Calculated properties

Crystal, Symmetry, System, Functional, Remark, Result
zinc-blende InAs, F-43m, "Te on As's site, in the growth that favours it most", r2SCAN+rVV10 with HSE06 band edges, -, formation energy with Fermi level at valence band top (charge +1) -0.43 eV; formation energy with Fermi level at valence band top (charge 0) -0.01 eV
hexagonal La₂O₃, -, "interstitial arsenic, at the chemical potential limit most favorable to the defect", r2SCAN with HSE06 band edges, further charges may be stable, formation energy with Fermi level at valence band top (charge -1) 7.54 eV; formation energy with Fermi level at valence band top (charge -2) 11.72 eV; formation energy with Fermi level at valence band top (charge -3) 14.91 eV
monoclinic Nb₂SrO₆, -, "oxygen vacancy, 4e (0.25, 0.14, 0.37), under optimal growth conditions for forming this defect", r2SCAN with HSE06 band edges, further charges may be stable, formation energy with Fermi level at valence band top (charge +2) -6.11 eV; formation energy with Fermi level at valence band top (charge +1) -2.04 eV
stannite Cu2CdSnSe4, I-42m, "Tb on Cd's site, in the growth that favours it most", r2SCAN with HSE06 band edges, -, formation energy with Fermi level at valence band top (charge +1) 0.67 eV; formation energy with Fermi level at valence band top (charge 0) 1.28 eV